DFT results

Within r2SCAN, half-Heusler HfIrSb is found to have a unit-cell volume (12 atoms) of 250.0 Å³. Within LDA, CS2 (P4_2/mnm, No. 136) is found to have a unit-cell volume of 137.2 Å³ and a number of formula units Z of 2. Within r2SCAN+rVV10, Y7CoCl12 (R-3, No. 148) is found to have a unit-cell volume (hexagonal axes) of 1628 Å³ and a number of atoms in the cell of 60. Within r2SCAN, V3Fe5Zn2 (P4/mmm, No. 123) is found to have a unit-cell volume of 383.4 Å³, a number of formula units Z of 3 and a volume per atom of 12.78 Å³. Within r2SCAN, MgCdS2 (P-4m2, No. 115) is found to have a unit-cell volume of 95.81 Å³ and a number of formula units Z of 1. Hf5C4O (C2/m) was studied in r2SCAN, where its unit-cell volume equals 247.6 Å³ and its number of formula units Z equals 2. Within r2SCAN, NbIrAl2 (P4/mmm, No. 123) is found to have a unit-cell volume of 60.08 Å³ and a number of formula units Z of 1. Within r2SCAN+U, HoMnO3 (Pnma) is found to have a unit-cell volume (Z = 4) of 224.4 Å³. C5H8Cl8Ta2O5 (P2_1/c, No. 14) was studied in PET-OMat-S+D3(BJ) (machine-learned potential), where its unit-cell volume (Z = 4) equals 1791 Å³ and its volume per atom equals 15.99 Å³. Within r2SCAN, CaTe3O8 (P42/m) is found to have a unit-cell volume (24 atoms) of 308.4 Å³. Within r2SCAN, PdPb (P6_3/mmc, No. 194) is found to have a unit-cell volume of 88.04 Å³, a number of atoms in the cell of 4 and a volume per atom of 22.01 Å³. Within r2SCAN+rVV10, SiSeS (C2/m, No. 12) is found to have a unit-cell volume (12 atoms) of 315.1 Å³. HfMoN2 (P-6m2) was studied in MACE-MPA-0 (machine-learned potential), where its unit-cell volume (4 atoms) equals 44.14 Å³. Cs3Bi (Fm-3m, No. 225) was studied in HSE06, where its unit-cell volume (Z = 4) equals 834.7 Å³. Within GFN1-xTB (tight binding), wurtzite CuCl (P6_3mc, No. 186) is found to have a unit-cell volume (4 atoms) of 83.66 Å³ and a volume per atom of 20.92 Å³. Ba4Ga4SnSe12 (P-421c) was studied in r2SCAN0, where its unit-cell volume equals 1231 Å³ and its number of atoms in the cell equals 42. Within r2SCANh, Sr8Hf7WN16 (C2/m, No. 12) is found to have a unit-cell volume of 894.1 Å³, a number of formula units Z of 2 and a volume per atom of 13.97 Å³. HfTaW4 (Cmmm, No. 65) was studied in HSE06, where its unit-cell volume equals 203.1 Å³ and its number of formula units Z equals 2. Within PET-OMat-S (machine-learned potential), PdAuSn8 (C222, No. 21) is found to have a unit-cell volume (Z = 2) of 514.1 Å³. Within r2SCAN+rVV10, Lu3Th7Pt7Au3Pb7Sn3 (R3m, No. 160) is found to have a unit-cell volume (hexagonal axes, 90 atoms) of 2325 Å³. BaCa2MgPt (P4/mmm, No. 123) was studied in r2SCAN, where its unit-cell volume (5 atoms) equals 170.2 Å³. Zn4Ga2Al3 (P3m1, No. 156) was studied in r2SCAN, where its unit-cell volume (9 atoms) equals 143.3 Å³. SrCu2S2 (I4/mmm, No. 139) was studied in PBEsol+D3, where its unit-cell volume equals 167.9 Å³ and its number of atoms in the cell equals 10. Within r2SCAN-L, MgLa2HfO6 (R-3) is found to have a unit-cell volume (hexagonal axes, 30 atoms) of 389.8 Å³.